First-principles data

Task: estimate the DFT-PBEsol result for LaCe2In2 [Imm2].
Answer: unit-cell volume 285.8 Å³, number of atoms in the cell 10 and volume per atom 28.58 Å³